Simulation summary

Crystal, Space group, Method, Result
rock-salt GeSe, Fm-3m, PBEsol, volume of the unit cell (Z = 4) 171.4 Å³
TlSO3F, R-3m, rev-vdW-DF2, volume of the unit cell (hexagonal axes) 707.4 Å³; number of formula units Z 6
GaY2Li4Si, Pmma, PBE, unit cell volume (Z = 2) 333.1 Å³; volume per atom 20.82 Å³
LiAgB2S4, I-4, optB86b-vdW, conventional cell volume (16 atoms) 246.9 Å³
InZn2LiSeS3, Pmn21, r2SCAN+rVV10, conventional cell volume 344.8 Å³; number of formula units Z 2
PbAg2SrS4, I-42m, LDA, cell volume 351.7 Å³; number of formula units Z 2
InLiGeO4, Pnma, r²SCAN, conventional cell volume (28 atoms) 326.8 Å³
Ba2SrRuSe6, I4/m, r²SCAN, unit-cell volume 580.4 Å³; number of atoms in the cell 20; volume per atom 29.02 Å³
TaO5As, C2/c, r²SCAN, volume of the conventional unit cell 380.2 Å³; number of atoms in the cell 28
SnSi3C2Ge2, Cm, PBE, unit-cell volume 270.2 Å³; number of atoms in the cell 16
Ir2Os2NdB4, P-4, r2SCAN+rVV10, unit cell volume 229.3 Å³; number of formula units Z 2
Fe2AgNaS4, Pc, HSE06, volume of the unit cell (16 atoms) 360.3 Å³; volume per atom 22.52 Å³